First-principles data

Formula & Symmetry & Theory & Unit cell volume (24 atoms) [Å³] \\
\hline
Mo8Si15As & P4mm, No. 99 & r2SCAN & 323.8 \\